First-principles data

Formula  Symmetry  Theory  Remark  Result
(SnO<sub>2</sub>)<sub>0.543</sub>(ZnO)<sub>0.37</sub>(Al<sub>2</sub>O<sub>3</sub>)<sub>0.087</sub> glass  -  r2SCAN+rVV10  a learned potential made the glass  volumetric mass density 5.912 g/cm^3; modulus of elasticity 120.313 GPa; mean cation coordination number 5.184; bond length (mean) 2.012 Å; formation energy -1.920 eV/atom
CdHgTeSe  I2<sub>1</sub>2<sub>1</sub>2<sub>1</sub>  r2SCAN+rVV10  -  ρ<sub>calc</sub> 6.83 g/cm^3; energy relative to the most stable decomposition products 46 meV/atom; cohesive energy of the solid 2.20 eV/atom